We ran MACE-MPA-0 (machine-learned potential) on InGaO3 (R32) and found that its cell volume V (hexagonal axes) is 346.5 Å³ and its number of formula units Z is 6. When RbLi6SbO6 (R-3m) is calculated with DFT-r2SCAN, the volume of the conventional unit cell (hexagonal axes) is 427.1 Å³ and the number of formula units Z is 3. When Ta2Ti2GeSi (P4mm) is calculated with vdW-DF-cx, the cell volume V is 94.32 Å³ and the number of formula units Z is 1. When Cu2O(SeO3) (C2/m) is calculated with DFT-r2SCAN, the volume of the unit cell is 371.6 Å³ and the number of atoms in the cell is 28. When CaHf(BO3)2 (R-3) is calculated with DFT-r2SCAN, the unit cell volume (hexagonal axes, Z = 3) is 337.2 Å³. We ran DFT-PBE on NdCo2GaSn (P4/nmm) and found that its cell volume is 183.7 Å³, its number of formula units Z is 2 and its volume per atom is 18.37 Å³. We ran r²SCAN+rVV10 on MoAg (R-3m) and found that its conventional cell volume (hexagonal axes, Z = 3) is 96.26 Å³ and its volume per atom is 16.04 Å³. When L12 CuAu3 is calculated with DFT-r2SCAN, the unit-cell volume is 64.60 Å³ and the number of atoms in the cell is 4. We ran DFT (LDA) on ZnCdTi4O10 (Amm2) and found that its unit-cell volume is 427.2 Å³, its number of formula units Z is 2 and its volume per atom is 13.35 Å³. We ran WC on Cs2PdHg2Cl8 (C2/m) and found that its cell volume V is 690.3 Å³ and its number of formula units Z is 2. When IrSn2 (Fm-3m) is calculated with PET-MAD-S 1.6 (machine-learned potential), the cell volume (12 atoms) is 258.8 Å³. We ran DFT-r2SCAN on BaGa2PH2 (C2/m) and found that its cell volume is 454.3 Å³, its number of atoms in the cell is 24 and its volume per atom is 18.93 Å³. When r-BN is calculated with r²SCAN+rVV10, the volume of the conventional unit cell (hexagonal axes) is 52.48 Å³ and the number of atoms in the cell is 6. When BaZrO3 (R-3c) is calculated with DFT-r2SCAN, the conventional cell volume (hexagonal axes, Z = 6) is 446.0 Å³ and the volume per atom is 14.87 Å³. We ran RPBE+D3 on Ga3PAs2 (Imm2) and found that its unit cell volume is 272.7 Å³ and its number of formula units Z is 2. We ran rev-vdW-DF2 on ScInTe3 (R3m) and found that its volume of the conventional unit cell (hexagonal axes) is 501.3 Å³ and its number of formula units Z is 3. We ran DFT-r2SCAN on In4GaN5 (R-3m) and found that its volume of the unit cell (hexagonal axes) is 360.6 Å³, its number of atoms in the cell is 30 and its volume per atom is 12.02 Å³. When LaY4Cu (P4/mmm) is calculated with optB86b-vdW, the cell volume V (6 atoms) is 170.5 Å³ and the volume per atom is 28.42 Å³. When KRbCd2Sb2Cl12 (C2) is calculated with DFT-PBEsol, the cell volume V is 1129 Å³ and the number of atoms in the cell is 36. We ran PET-OMat-S (machine-learned potential) on hcp Al and found that its conventional cell volume (2 atoms) is 33.03 Å³. We ran DFT-r2SCAN on CaGeO2(O2) (P2/c) and found that its conventional cell volume (Z = 2) is 165.0 Å³. We ran DFT-HSE06 on YTiPdCu (F-43m) and found that its volume of the conventional unit cell is 302.3 Å³ and its number of formula units Z is 4. We ran DFT-r2SCAN on Hf5Fe4Rh (P4/mmm) and found that its unit cell volume is 158.5 Å³ and its number of formula units Z is 1. We ran MACE-MPA-0 (machine-learned potential) on rock-salt BaO (Fm-3m) and found that its unit cell volume (Z = 4) is 174.8 Å³.